First-principles data

r2SCAN+rVV10 gives CsHgLaS3 (Cmcm, #63) an absolute value of the nuclear quadrupole coupling constant of lanthanum of 21.3 MHz and a highest NQR transition frequency for La of 4.31 MHz.
r²SCAN gives calcium heptafluorotantalate (CaTaF7) (P2_1/m, #11) an absolute value of the nuclear quadrupole coupling constant of tantalum of 620 MHz and a highest NQR transition frequency for Ta of 132 MHz.
r²SCAN gives CoNi8Cu2 (C2/m) an absolute value of the nuclear quadrupole coupling constant of copper of 1.94 MHz and a highest NQR transition frequency for Cu of 1.07 MHz.
r²SCAN predicts that Tm4Ni2InGe4 (C2/m) has an absolute value of the nuclear quadrupole coupling constant of indium of 135 MHz and a highest NQR transition frequency for In of 22.1 MHz.
r2SCAN+rVV10 gives C12H19CuN5O2S (P-1, #2) an absolute value of the nuclear quadrupole coupling constant of sulfur of 35.0 MHz and a highest NQR transition frequency for S of 18.0 MHz.
r²SCAN gives CaIrZnGa (Cmc21) an absolute value of the nuclear quadrupole coupling constant of zinc of 14.0 MHz, a highest NQR transition frequency for Zn of 4.12 MHz, an EFG tensor eigenvalue Vzz for Ga of 7.11 ×10²¹ V/m², a η of the EFG at Ga of 0.20, an absolute value of the nuclear quadrupole coupling constant of gallium of 29.4 MHz and a highest NQR transition frequency for Ga of 14.8 MHz.
r²SCAN predicts that Ba2N2O12Si6Sr (P-3, #147) has an absolute value of the nuclear quadrupole coupling constant of nitrogen of 1.55 MHz and a highest NQR transition frequency for N of 1.17 MHz.
r2SCAN+U predicts that nickel chromate (NiCrO4) (Cmcm, #63) has an absolute value of the nuclear quadrupole coupling constant of chromium of 7.20 MHz and a highest NQR transition frequency for Cr of 3.78 MHz.
r2SCAN+rVV10 gives C10H11Br2CuNO5S (P-1, #2) an absolute value of the nuclear quadrupole coupling constant of copper of 49.6 MHz, a highest NQR transition frequency for Cu of 25.2 MHz, an EFG tensor eigenvalue Vzz for S of -3.45 ×10²¹ V/m², a η of the EFG at S of 0.95, an absolute value of the nuclear quadrupole coupling constant of sulfur of 5.78 MHz and a highest NQR transition frequency for S of 3.30 MHz.
r²SCAN gives B2CsF8Rb (R-3m, #166) an absolute value of the nuclear quadrupole coupling constant of rubidium of 12.0 MHz, a highest NQR transition frequency for Rb of 5.98 MHz, an EFG tensor eigenvalue Vzz for B of -0.047 ×10²¹ V/m², a η of the EFG at B of 0.00, an absolute value of the nuclear quadrupole coupling constant of boron of 0.047 MHz and a highest NQR transition frequency for B of 0.023 MHz.
r²SCAN gives Ag3Ge4MgSr2 (P-4m2, #115) an absolute value of the nuclear quadrupole coupling constant of magnesium of 2.10 MHz and a highest NQR transition frequency for Mg of 0.631 MHz.
r²SCAN predicts that La2Mg3Zn2 (C2/m, #12) has an absolute value of the nuclear quadrupole coupling constant of zinc of 12.3 MHz and a highest NQR transition frequency for Zn of 3.67 MHz.
r2SCAN+U predicts that BaMgNiF7 (P21/c) has an absolute value of the nuclear quadrupole coupling constant of magnesium of 3.67 MHz, a highest NQR transition frequency for Mg of 1.02 MHz, an EFG tensor eigenvalue Vzz for Ni of 13.8 ×10²¹ V/m², a η of the EFG at Ni of 0.29, an absolute value of the nuclear quadrupole coupling constant of nickel of 54.2 MHz and a highest NQR transition frequency for Ni of 27.5 MHz.
r²SCAN gives NaCu2(SeO4)2(OH)2 (C2/m) an absolute value of the nuclear quadrupole coupling constant of copper of 94.6 MHz, a highest NQR transition frequency for Cu of 47.3 MHz, an EFG tensor eigenvalue Vzz for H of 3.46 ×10²¹ V/m², a η of the EFG at H of 0.10, an absolute value of the nuclear quadrupole coupling constant of hydrogen of 0.239 MHz and a highest NQR transition frequency for H of 0.185 MHz.
r²SCAN predicts that HMoNaO5Zn (Pnma, #62) has an absolute value of the nuclear quadrupole coupling constant of zinc of 32.7 MHz, a highest NQR transition frequency for Zn of 9.75 MHz, an EFG tensor eigenvalue Vzz for Mo of 2.38 ×10²¹ V/m², a η of the EFG at Mo of 0.77, an absolute value of the nuclear quadrupole coupling constant of molybdenum of 1.27 MHz and a highest NQR transition frequency for Mo of 0.348 MHz.
r²SCAN predicts that Ge2MgTm2 (P4/mbm, #127) has an absolute value of the nuclear quadrupole coupling constant of germanium of 46.7 MHz and a highest NQR transition frequency for Ge of 7.41 MHz.